* intermetallic Ba2Cu in C2/m, No. 12: r²SCAN+rVV10 plasma frequency 2.18 eV, rms Fermi velocity 2.86 ×10⁵ m/s, lowest plasma frequency 1.77 eV, highest plasma frequency 2.67 eV
* TiNbAuAl in Pmmm: DFT (r2SCAN) plasma frequency 3.36 eV, rms Fermi velocity 3.19 ×10⁵ m/s, resistivity times mean free path 16.1 ×10⁻¹⁶ Ω m², lowest plasma frequency 3.05 eV, highest plasma frequency 3.85 eV, resistivity times mean free path along best axis 13.9 ×10⁻¹⁶ Ω m²
* intermetallic Ag3Sn in Pmm2, No. 25: DFT (r2SCAN) plasma frequency 7.32 eV, rms Fermi velocity 11.3 ×10⁵ m/s, resistivity times mean free path 11.0 ×10⁻¹⁶ Ω m², lowest plasma frequency 6.98 eV, highest plasma frequency 7.72 eV, resistivity times mean free path along best axis 9.86 ×10⁻¹⁶ Ω m²
* intermetallic HfNi12Ga3 in P4/mmm, No. 123: DFT (r2SCAN) plasma frequency 2.68 eV, rms Fermi velocity 2.38 ×10⁵ m/s, resistivity times mean free path 20.5 ×10⁻¹⁶ Ω m², lowest plasma frequency 2.09 eV, highest plasma frequency 2.93 eV, resistivity times mean free path along best axis 16.9 ×10⁻¹⁶ Ω m²
* intermetallic FeNiPt in C2, No. 5: DFT (r2SCAN) plasma frequency 5.16 eV, rms Fermi velocity 4.56 ×10⁵ m/s, resistivity times mean free path 11.1 ×10⁻¹⁶ Ω m², lowest plasma frequency 4.99 eV, highest plasma frequency 5.26 eV, resistivity times mean free path along best axis 10.0 ×10⁻¹⁶ Ω m²
* ZrTi4Cu in P4/mmm: DFT (r2SCAN) plasma frequency 3.28 eV, rms Fermi velocity 2.94 ×10⁵ m/s, resistivity times mean free path 14.7 ×10⁻¹⁶ Ω m², lowest plasma frequency 3.16 eV, highest plasma frequency 3.34 eV, resistivity times mean free path along best axis 13.7 ×10⁻¹⁶ Ω m²
* Y3IrPtAl2Sn2 in Amm2, No. 38: DFT (r2SCAN) plasma frequency 3.10 eV, rms Fermi velocity 4.51 ×10⁵ m/s, resistivity times mean free path 24.7 ×10⁻¹⁶ Ω m², lowest plasma frequency 2.71 eV, highest plasma frequency 3.56 eV, resistivity times mean free path along best axis 18.3 ×10⁻¹⁶ Ω m²
* Ca2Ni4Ge3Si in P-4m2, No. 115: DFT (r2SCAN) plasma frequency 5.01 eV, rms Fermi velocity 5.55 ×10⁵ m/s, resistivity times mean free path 11.2 ×10⁻¹⁶ Ω m², lowest plasma frequency 3.75 eV, highest plasma frequency 5.53 eV, resistivity times mean free path along best axis 8.68 ×10⁻¹⁶ Ω m²
* intermetallic Y2Ni2Au in P4/mbm, No. 127: DFT (r2SCAN) plasma frequency 4.19 eV, rms Fermi velocity 4.18 ×10⁵ m/s, resistivity times mean free path 12.6 ×10⁻¹⁶ Ω m², lowest plasma frequency 4.06 eV, highest plasma frequency 4.44 eV, resistivity times mean free path along best axis 11.3 ×10⁻¹⁶ Ω m²
* intermetallic Ta2Fe in P-3m1, No. 164: DFT (r2SCAN) plasma frequency 2.84 eV, rms Fermi velocity 2.42 ×10⁵ m/s, resistivity times mean free path 16.2 ×10⁻¹⁶ Ω m², lowest plasma frequency 2.70 eV, highest plasma frequency 2.90 eV, resistivity times mean free path along best axis 15.7 ×10⁻¹⁶ Ω m²
* Sc2RhSi2 (scandium rhodium silicide) in C2/m, No. 12: DFT (r2SCAN) plasma frequency 2.63 eV, rms Fermi velocity 3.00 ×10⁵ m/s, resistivity times mean free path 22.6 ×10⁻¹⁶ Ω m², lowest plasma frequency 2.19 eV, highest plasma frequency 2.89 eV, resistivity times mean free path along best axis 18.7 ×10⁻¹⁶ Ω m²
* Ti4ZnGaN2 (titanium zinc gallium nitride) in P-6m2, No. 187: DFT (r2SCAN) plasma frequency 2.48 eV, rms Fermi velocity 2.72 ×10⁵ m/s, resistivity times mean free path 23.4 ×10⁻¹⁶ Ω m², lowest plasma frequency 1.98 eV, highest plasma frequency 2.69 eV, resistivity times mean free path along best axis 21.6 ×10⁻¹⁶ Ω m²
* intermetallic ZrTi3Co2 in Cmcm, No. 63: DFT (r2SCAN) plasma frequency 2.20 eV, rms Fermi velocity 1.89 ×10⁵ m/s, resistivity times mean free path 20.8 ×10⁻¹⁶ Ω m², lowest plasma frequency 2.13 eV, highest plasma frequency 2.24 eV, resistivity times mean free path along best axis 19.6 ×10⁻¹⁶ Ω m²
* intermetallic BaPt in P63/mmc, No. 194: DFT (r2SCAN) plasma frequency 2.32 eV, rms Fermi velocity 5.13 ×10⁵ m/s, resistivity times mean free path 50.7 ×10⁻¹⁶ Ω m², lowest plasma frequency 2.22 eV, highest plasma frequency 2.51 eV, resistivity times mean free path along best axis 48.8 ×10⁻¹⁶ Ω m²
* intermetallic Ta5Pd2 in I4/mmm, No. 139: DFT (r2SCAN) plasma frequency 5.04 eV, rms Fermi velocity 4.63 ×10⁵ m/s, resistivity times mean free path 9.28 ×10⁻¹⁶ Ω m², lowest plasma frequency 2.98 eV, highest plasma frequency 5.80 eV, resistivity times mean free path along best axis 6.96 ×10⁻¹⁶ Ω m²
* Au5SnSb2 (gold tin antimonide) in P21/m, No. 11: DFT (r2SCAN) plasma frequency 4.23 eV, rms Fermi velocity 6.72 ×10⁵ m/s, resistivity times mean free path 19.7 ×10⁻¹⁶ Ω m², lowest plasma frequency 4.00 eV, highest plasma frequency 4.59 eV, resistivity times mean free path along best axis 17.2 ×10⁻¹⁶ Ω m²
* AuRhTe2 (gold rhodium telluride) in R-3m, No. 166: r²SCAN+rVV10 plasma frequency 1.40 eV, rms Fermi velocity 3.58 ×10⁵ m/s, resistivity times mean free path 92.5 ×10⁻¹⁶ Ω m², lowest plasma frequency 1.29 eV, highest plasma frequency 1.60 eV, resistivity times mean free path along best axis 75.2 ×10⁻¹⁶ Ω m²
* intermetallic ScCrRh4Ga2 in P4/mmm, No. 123: DFT (r2SCAN) plasma frequency 1.54 eV, rms Fermi velocity 1.69 ×10⁵ m/s, resistivity times mean free path 41.1 ×10⁻¹⁶ Ω m², lowest plasma frequency 1.44 eV, highest plasma frequency 1.58 eV, resistivity times mean free path along best axis 40.7 ×10⁻¹⁶ Ω m²
* Pt2Cu2Zn7 in Imm2: DFT (r2SCAN) plasma frequency 6.05 eV, rms Fermi velocity 8.66 ×10⁵ m/s, resistivity times mean free path 12.1 ×10⁻¹⁶ Ω m², lowest plasma frequency 5.18 eV, highest plasma frequency 7.03 eV, resistivity times mean free path along best axis 9.25 ×10⁻¹⁶ Ω m²
* Sn2TeSe3 in Pmn21, No. 31: r²SCAN+rVV10 plasma frequency 0.29 eV, rms Fermi velocity 2.18 ×10⁵ m/s, lowest plasma frequency 0.22 eV, highest plasma frequency 0.38 eV, resistivity times mean free path along best axis 841 ×10⁻¹⁶ Ω m²
* intermetallic LaNi3Ir2 in Cmmm, No. 65: DFT (r2SCAN) plasma frequency 3.94 eV, rms Fermi velocity 3.38 ×10⁵ m/s, resistivity times mean free path 11.8 ×10⁻¹⁶ Ω m², lowest plasma frequency 3.54 eV, highest plasma frequency 4.41 eV, resistivity times mean free path along best axis 10.2 ×10⁻¹⁶ Ω m²
* Y8Si3Te4Se in R-3m, No. 166: r²SCAN+rVV10 plasma frequency 3.31 eV, rms Fermi velocity 6.49 ×10⁵ m/s, resistivity times mean free path 29.9 ×10⁻¹⁶ Ω m², lowest plasma frequency 2.94 eV, highest plasma frequency 3.48 eV, resistivity times mean free path along best axis 27.8 ×10⁻¹⁶ Ω m²
* intermetallic Ba2Ca in Pnma, No. 62: DFT (r2SCAN) plasma frequency 1.16 eV, rms Fermi velocity 1.72 ×10⁵ m/s, resistivity times mean free path 68.7 ×10⁻¹⁶ Ω m², lowest plasma frequency 1.03 eV, highest plasma frequency 1.34 eV, resistivity times mean free path along best axis 52.0 ×10⁻¹⁶ Ω m²
* intermetallic Ca3RhZn3 in C2/m, No. 12: DFT (r2SCAN) plasma frequency 3.27 eV, rms Fermi velocity 3.77 ×10⁵ m/s, resistivity times mean free path 20.0 ×10⁻¹⁶ Ω m², lowest plasma frequency 2.48 eV, highest plasma frequency 3.68 eV, resistivity times mean free path along best axis 16.2 ×10⁻¹⁶ Ω m²